[r²SCAN] ScRuAs in P-62m: unscreened Drude plasma frequency ħω_p = 3.84 eV, lowest of the three principal unscreened plasma energies = 1.43 eV, lowest plasmon excitation energy = 20.26 eV, solar absorptance αs (opaque) = 48 %, T_lum (film thickness 10 nm) = 24 %, spectral extent of optical hyperbolicity = 0.78 eV
[r²SCAN] tetragonal SrAl2Ge2 in I4/mmm: unscreened Drude plasma frequency ħω_p = 2.54 eV, lowest of the three principal unscreened plasma energies = 2.47 eV, lowest plasmon excitation energy = 13.78 eV, solar absorptance αs (opaque) = 56 %, T_lum (film thickness 10 nm) = 22 %, spectral extent of optical hyperbolicity = 0.00 eV
[r²SCAN] Zr5InPb3 in P63/mcm: unscreened Drude plasma frequency ħω_p = 2.64 eV, lowest of the three principal unscreened plasma energies = 1.94 eV, lowest plasmon excitation energy = 15.75 eV, solar absorptance αs (opaque) = 48 %, T_lum (film thickness 10 nm) = 26 %, spectral extent of optical hyperbolicity = 0.00 eV
[r²SCAN] HfNiZnAl in F-43m: unscreened Drude plasma frequency ħω_p = 5.28 eV, lowest plasmon excitation energy = 16.23 eV, onset of interband transitions = 0.79 eV, solar absorptance αs (opaque) = 47 %, T_lum (film thickness 10 nm) = 33 %, average interband ε₂ between 800 and 2500 nm = 14
[r²SCAN] orthorhombic La2AuGa3 in Pmm2: unscreened Drude plasma frequency ħω_p = 3.07 eV, lowest of the three principal unscreened plasma energies = 2.84 eV, lowest plasmon excitation energy = 12.96 eV, solar absorptance αs (opaque) = 47 %, T_lum (film thickness 10 nm) = 34 %, spectral extent of optical hyperbolicity = 0.00 eV
[r²SCAN] ErFe4B in P6/mmm: unscreened Drude plasma frequency ħω_p = 3.40 eV, lowest of the three principal unscreened plasma energies = 2.73 eV, lowest plasmon excitation energy = 9.27 eV, localised surface plasmon Q factor (−ε1/ε2) for 633 nm light = 0.14, solar absorptance αs (opaque) = 40 %, T_lum (film thickness 10 nm) = 22 %
[r²SCAN] tetragonal LaYSn in I4/mmm: unscreened Drude plasma frequency ħω_p = 1.97 eV, lowest of the three principal unscreened plasma energies = 1.19 eV, lowest plasmon excitation energy = 12.48 eV, localised surface plasmon Q factor (−ε1/ε2) for 633 nm light = 0.01, solar absorptance αs (opaque) = 53 %, T_lum (film thickness 10 nm) = 34 %
[r²SCAN] Sr3Ga2Ge4 in C2/m: unscreened Drude plasma frequency ħω_p = 3.20 eV, lowest of the three principal unscreened plasma energies = 2.61 eV, lowest plasmon excitation energy = 13.27 eV, solar absorptance αs (opaque) = 58 %, T_lum (film thickness 10 nm) = 32 %, spectral extent of optical hyperbolicity = 0.00 eV
[r²SCAN] tetragonal SrRhCuGe2 in I-4m2: unscreened Drude plasma frequency ħω_p = 5.07 eV, lowest of the three principal unscreened plasma energies = 4.96 eV, lowest plasmon excitation energy = 14.20 eV, localised surface plasmon Q factor (−ε1/ε2) for 633 nm light = 0.28, solar absorptance αs (opaque) = 42 %, T_lum (film thickness 10 nm) = 50 %
[r²SCAN] CaAu2Ge2 in I4/mmm: unscreened Drude plasma frequency ħω_p = 5.86 eV, lowest of the three principal unscreened plasma energies = 5.24 eV, lowest plasmon excitation energy = 13.93 eV, solar absorptance αs (opaque) = 43 %, T_lum (film thickness 10 nm) = 33 %, spectral extent of optical hyperbolicity = 0.00 eV
[r²SCAN] tetragonal La9Mg5Ni4 in P4/mmm: unscreened Drude plasma frequency ħω_p = 2.18 eV, lowest of the three principal unscreened plasma energies = 1.82 eV, lowest plasmon excitation energy = 10.95 eV, localised surface plasmon Q factor (−ε1/ε2) for 633 nm light = 0.32, solar absorptance αs (opaque) = 38 %, T_lum (film thickness 10 nm) = 28 %
[r²SCAN] hexagonal W5N6 in P63/mcm: unscreened Drude plasma frequency ħω_p = 1.74 eV, lowest plasmon excitation energy = 17.40 eV, solar absorptance αs (opaque) = 53 %, T_lum (film thickness 10 nm) = 24 %, spectral extent of optical hyperbolicity = 0.00 eV, average interband ε₂ between 800 and 2500 nm = 16
[r²SCAN] Hf4CAs2N in P-3m1: unscreened Drude plasma frequency ħω_p = 3.95 eV, lowest of the three principal unscreened plasma energies = 2.71 eV, lowest plasmon excitation energy = 20.39 eV, solar absorptance αs (opaque) = 48 %, T_lum (film thickness 10 nm) = 30 %, spectral extent of optical hyperbolicity = 0.00 eV
[r²SCAN] monoclinic LaHfTaN3 in P21/m: unscreened Drude plasma frequency ħω_p = 2.75 eV, lowest of the three principal unscreened plasma energies = 2.06 eV, lowest plasmon excitation energy = 14.07 eV, solar absorptance αs (opaque) = 59 %, T_lum (film thickness 10 nm) = 43 %, spectral extent of optical hyperbolicity = 0.00 eV
[r²SCAN] orthorhombic BaSrAg5Al5 in Amm2: unscreened Drude plasma frequency ħω_p = 3.04 eV, lowest of the three principal unscreened plasma energies = 2.96 eV, lowest plasmon excitation energy = 10.64 eV, localised surface plasmon Q factor (−ε1/ε2) for 633 nm light = 0.10, solar absorptance αs (opaque) = 41 %, T_lum (film thickness 10 nm) = 21 %
[r²SCAN] Sc4Pd7Ge6 in Im-3m: unscreened Drude plasma frequency ħω_p = 2.65 eV, lowest plasmon excitation energy = 15.97 eV, localised surface plasmon Q factor (−ε1/ε2) for 633 nm light = 0.31, solar absorptance αs (opaque) = 42 %, T_lum (film thickness 10 nm) = 32 %, average interband ε₂ between 800 and 2500 nm = 42
[r²SCAN] CaPd5Si2 in Immm: unscreened Drude plasma frequency ħω_p = 4.40 eV, lowest of the three principal unscreened plasma energies = 3.32 eV, lowest plasmon excitation energy = 14.34 eV, localised surface plasmon Q factor (−ε1/ε2) for 633 nm light = 0.34, solar absorptance αs (opaque) = 38 %, T_lum (film thickness 10 nm) = 27 %
[r²SCAN] monoclinic Y6CSe2S3 in C2/m: unscreened Drude plasma frequency ħω_p = 2.88 eV, lowest of the three principal unscreened plasma energies = 1.86 eV, lowest plasmon excitation energy = 2.24 eV, spectral width of the transmission window above the plasmon = 0.00 eV, localised surface plasmon Q factor (−ε1/ε2) for 633 nm light = 0.66, solar absorptance αs (opaque) = 49 %
[r²SCAN] NbFe4Al in F-43m: unscreened Drude plasma frequency ħω_p = 3.19 eV, lowest plasmon excitation energy = 19.11 eV, solar absorptance αs (opaque) = 40 %, T_lum (film thickness 10 nm) = 18 %, average interband ε₂ between 800 and 2500 nm = 46
[r²SCAN] tetragonal CaZrNi2 in P4/mmm: unscreened Drude plasma frequency ħω_p = 4.38 eV, lowest of the three principal unscreened plasma energies = 3.49 eV, lowest plasmon excitation energy = 12.44 eV, localised surface plasmon Q factor (−ε1/ε2) for 633 nm light = 0.13, solar absorptance αs (opaque) = 42 %, T_lum (film thickness 10 nm) = 32 %
[r²SCAN] rhombohedral AmZnPO in R-3m: unscreened Drude plasma frequency ħω_p = 1.09 eV, lowest of the three principal unscreened plasma energies = 0.87 eV, lowest plasmon excitation energy = 15.60 eV, solar absorptance αs (opaque) = 72 %, T_lum (film thickness 10 nm) = 70 %, spectral extent of optical hyperbolicity = 0.00 eV
[r²SCAN] tetragonal SrCa2Sn9 in P4/mmm: unscreened Drude plasma frequency ħω_p = 4.85 eV, lowest plasmon excitation energy = 13.13 eV, localised surface plasmon Q factor (−ε1/ε2) for 633 nm light = 1.6, solar absorptance αs (opaque) = 17 %, T_lum (film thickness 10 nm) = 19 %, spectral extent of optical hyperbolicity = 0.00 eV
[r²SCAN] La2Pt9Zn in Cmmm: unscreened Drude plasma frequency ħω_p = 3.63 eV, lowest of the three principal unscreened plasma energies = 3.37 eV, localised surface plasmon Q factor (−ε1/ε2) for 633 nm light = 0.15, solar absorptance αs (opaque) = 37 %, T_lum (film thickness 10 nm) = 20 %, spectral extent of optical hyperbolicity = 0.00 eV
[r²SCAN] Mg2IrIn3 in P63/mmc: unscreened Drude plasma frequency ħω_p = 4.92 eV, lowest of the three principal unscreened plasma energies = 4.78 eV, lowest plasmon excitation energy = 12.91 eV, solar absorptance αs (opaque) = 38 %, T_lum (film thickness 10 nm) = 17 %, spectral extent of optical hyperbolicity = 0.00 eV